Task: estimate the r2SCAN result for a (10-14)-oriented Ba4ScHfTa2O12 surface [R-3m].
Answer: γ_surf 1.23 J/m^2

Q: What does r2SCAN give for Mn3FeRh4 [Pmmm]?
A: The mean net atomic charge of Mn from Bader analysis is 0.82 e, the mean net atomic charge of Fe from Bader analysis is 0.71 e and the mean net atomic charge of Rh from Bader analysis is -0.79 e.

Task: estimate the r²SCAN+rVV10 result for C21H14N2O3 [P21].
Answer: ⟨V_Bader⟩(C) 10.1 Å³, ⟨V_Bader⟩(H) 6.5 Å³, ⟨V_Bader⟩(O) 15.9 Å³ and ⟨V_Bader⟩(N) 13.9 Å³

Q: What does r2SCAN give for Ca2LaSiN [P4/mmm]?
A: The σ_abs/V for a small spherical nanoparticle in water at λ = 400–700 nm is 11 μm²/μm³ and the σ_abs/V for a small spherical nanoparticle in water at λ = 700–1350 nm is 4.6 μm²/μm³.

Q: What does r2SCAN give for the (213) surface of DyVO4 [I41/a]?
A: The γ_surf is 1.11 J/m^2.

Task: estimate the r2SCAN result for crystalline Be on amorphous Al2O3 with 4.5 O/nm² between them (remark: a learned potential made the glass).
Answer: work function Φ of the detached electrode 3.812 eV and rigid work of separation 2.561 J/m^2

Q: What does r2SCAN give for Sc6PtAl5 [Cmmm]?
A: The electronic density of states N(EF) with SO coupling is 0.53 per eV per atom and the E_coh (SOC) is 4.52 eV/atom.

Q: What does HISS+SOC give for a (010)-oriented InGa4AlSb6 surface [Cm] (19.6 Å thick) (remark: doubtful: it includes the strain energy of another functional's geometry)?
A: The γ_surf is 0.50 J/m^2.

Q: What does r2SCAN give for MgTi4SnC2 [P-6m2]?
A: The Vzz(C) is 0.18 ×10²¹ V/m² and the EFG asymmetry parameter η at the C site is 0.00.

Task: estimate the PET-OMat-S (machine-learned potential) result for Sr2Ni3 [Immm].
Answer: lowest optical-branch frequency at the BZ center (negative for an imaginary mode) 90.98 cm^-1

Task: estimate the r2SCAN result for ScTa5Ru6 [Cmmm].
Answer: site-projected magnetic moment of Sc -0.05 μ_B

Task: estimate the r2SCAN result for MgAu4In [Cmmm].
Answer: absolute value of the nuclear quadrupole coupling constant of indium 13.6 MHz and frequency of the uppermost In NQR line 2.13 MHz

Q: What does r²SCAN with HSE06 band edges give for the Cu_Mg defect in Li2MgBr4 [Cmmm]?
A: The zero-phonon line energy E_ZPL for capture of an electron by the defect with charge 0 is 3.28 eV, the reorganization energy for electron capture by the q = 0 defect is 0.71 eV, the mean phonon energy Eph for capture of an electron by the 0 charge state is 27 meV, the lower limit of the Huang-Rhys parameter for electron capture at q = 0 is 26.6, the classical electron capture barrier ΔEb (initial charge 0) is 2.33 eV and the emission peak energy for radiative electron capture in charge state 0 is 2.57 eV.

Q: What does r²SCAN+rVV10 with HSE06 band edges give for strontium peroxide (001) covered by barium selenide (100)?
A: The VBO (BaSe − SrO2) is 1.28 eV and the CBO (BaSe − SrO2) is -0.761 eV.

Q: What does r2SCAN give for ScPt2Ge [Cmcm]?
A: The σ_abs/V for a small spherical nanoparticle in water at λ = 400–700 nm is 11 μm²/μm³ and the σ_abs/V for a small spherical nanoparticle in water at λ = 700–1350 nm is 5.2 μm²/μm³.

Task: estimate the r²SCAN+rVV10 result for PbInS2Br [P21/m].
Answer: volume per atom 28.2 Å³/atom

Task: estimate the HSE06 result for TiMnGa4 [P4/mmm].
Answer: density of electronic states g(E) within roughly 0.4 eV on either side of the Fermi level 0.221 states/eV per atom

Q: What does HSE06+SOC give for SrAgAs [P63/mmc]?
A: The intrinsic σ/τ at 300 K is 0.0010 ×10¹⁸ per Ω m s, the intrinsic σ/τ at 600 K is 0.069 ×10¹⁸ per Ω m s and the intrinsic σ/τ at 900 K is 0.35 ×10¹⁸ per Ω m s.

Q: What does r²SCAN+U give for MnMo2O4 [Fd-3m]?
A: The volumetric mass density is 5.88 g/cm3 and the energy relative to competing phases is -41 meV atom⁻¹.

Task: estimate the HSE06+D3 result for PNO2F6 [C2/m] (at 0.5 GPa).
Answer: a-axis length 8.633 Å, b-axis lattice constant 5.638 Å, lattice constant c 4.869 Å, volumetric mass density 2.677 g/cm3, average nearest-neighbor distance 1.464 Å and d_min(O–first shell) 1.122 Å

Q: What does r2SCAN give for CuSbF6 (copper(I) hexafluoroantimonate) [P-31c]?
A: The mean net atomic charge of Cu from Bader analysis is 1.07 e, the mean net atomic charge of Sb from Bader analysis is 3.23 e and the mean net atomic charge of F from Bader analysis is -0.72 e.

Q: What does HSE06 give for Sr3Zr2O7 [I4/mmm]?
A: The calculated minimum direct band gap is 5.04 eV and the bandgap calculated with spin–orbit coupling (SOC) is 4.75 eV.

Task: estimate the r²SCAN+SOC result for conduction electrons in SnTeSe4 [C2/m] (remark: The undoped crystal's own electrons and holes change the coefficient by 10 μV/K or more up to 10¹⁸ per cm³ at 300 K, up to 10¹⁹ at 600 K and up to 10²⁰ at 900 K, and the second set's often at heavier doping and lower temperature too. Those values hang on the gap, and on giving electrons and holes the same relaxation time. r2SCAN usually makes a gap too narrow. HSE06 gives these bands a gap of 0.47 eV).
Answer: maximum power factor divided by relaxation time at 300 K with a Seebeck coefficient magnitude of at least 100 μV/K 7.0 ×10¹⁰ W/(m K² s)

Q: What does r2SCAN give for the (116) surface of ThCr2Si2-type SrPd2Sb2 [I4/mmm]?
A: The work function Φ is 3.86 eV.